First-principles data

## VGaO4 (I41/a)
DFT (PBEsol) results
remark: doubtful: a label or description may not fit the structure that was computed
cell volume (Z = 4): 288.9 Å³

## TaURb2O6 (Fm-3m)
r2SCAN+U results
cell volume: 586.4 Å³
number of atoms in the cell: 40

## RbNaBi2Ti4O12 (Amm2)
SevenNet-0 (machine-learned potential) results
cell volume: 564.6 Å³
number of formula units Z: 2

## AlBNP (P-6m2)
DFT-LDA results
cell volume (4 atoms): 49.48 Å³
volume per atom: 12.37 Å³

## BiHf2 (I4/mmm)
DFT (PBE) results
cell volume (12 atoms): 289.8 Å³
volume per atom: 24.15 Å³

## Hf2PbBaO6 (P4/mmm)
DFT (PBE) results
cell volume (10 atoms): 145.3 Å³

## Li2Ca3PuO6 (C2/m)
r2SCAN meta-GGA results
cell volume: 308.2 Å³
number of atoms in the cell: 24
volume per atom: 12.84 Å³

## Al3Ag5 (Cmmm)
DFT (PBEsol) results
cell volume: 255.9 Å³
number of formula units Z: 2

## Ni4Pd (R-3m)
DFT (PBEsol) results
cell volume (hexagonal axes): 171.0 Å³
number of formula units Z: 3

## BiPd9Sc2 (P4/mmm)
r2SCAN meta-GGA results
cell volume (Z = 1): 194.2 Å³

## Ag3LiY2Ba2 (I4mm)
HISS results
cell volume: 478.1 Å³
number of formula units Z: 2

## Pd2SrAsP3 (Imm2)
DFT-LDA results
cell volume: 275.0 Å³
number of atoms in the cell: 14

## CH4N2Te (Pnma)
HSE06+D3 results
cell volume: 451.4 Å³
number of formula units Z: 4

## K2Li2TiS4 (C222)
DFT-LDA results
cell volume (18 atoms): 396.7 Å³

## BeIrB3 (Pmn21)
HSE06 hybrid DFT results
cell volume: 81.60 Å³
number of atoms in the cell: 10
volume per atom: 8.160 Å³

## TaSb2VO10 (Amm2)
CHGNet 0.3.0 (machine-learned potential) results
cell volume (Z = 2): 465.3 Å³

## C14H14Br2N2OZn (P-1)
r2SCAN+D3(BJ)-ATM results
cell volume: 769.9 Å³
number of formula units Z: 2
volume per atom: 11.32 Å³

## AlNaTe2 (I4/mcm)
DFT (PBEsol) results
cell volume (Z = 4): 446.9 Å³

## PtErP (P-6m2)
r2SCAN meta-GGA results
cell volume: 55.53 Å³
number of atoms in the cell: 3

## Co3RuSi8 (Cmmm)
DFT (PBEsol) results
cell volume: 313.6 Å³
number of formula units Z: 2

## Al4GaInAs6 (Cm)
DFT (PBEsol) results
cell volume: 569.4 Å³
number of formula units Z: 2

## Ga2Cu2La (P4/nmm)
DFT (PBEsol) results
cell volume (10 atoms): 178.2 Å³
volume per atom: 17.82 Å³

## SnTaNbSe6 (P3m1)
rVV10 results
cell volume (9 atoms): 218.0 Å³
volume per atom: 24.22 Å³

## LaYGa2O6 (P4/mmm)
DFT (PBEsol) results
cell volume: 112.2 Å³
number of formula units Z: 1

## Rh3YO6 (C2/m)
r2SCAN meta-GGA results
cell volume: 248.0 Å³
number of formula units Z: 2

## In3B4 (P-1)
r2SCAN meta-GGA results
cell volume: 1023 Å³
number of formula units Z: 9

## Al2BiScO6 (R3)
DFT (PBEsol) results
cell volume (hexagonal axes): 310.3 Å³
number of atoms in the cell: 30

## LiCsBr2 (P4/mmm)
DFT (PBEsol) results
cell volume: 151.0 Å³
number of formula units Z: 1

## BeTe (F-43m)
vdW-DF3-opt2 results
cell volume: 177.0 Å³
number of formula units Z: 4

## Zn4MgO5 (P21)
r2SCAN+rVV10 results
cell volume: 234.6 Å³
number of atoms in the cell: 20

## AlYO3 (P63cm)
r2SCAN meta-GGA results
cell volume (30 atoms): 350.1 Å³
volume per atom: 11.67 Å³

## Ga2CuCo (I-4m2)
PET-OMat-S (machine-learned potential) results
cell volume: 103.0 Å³
number of formula units Z: 2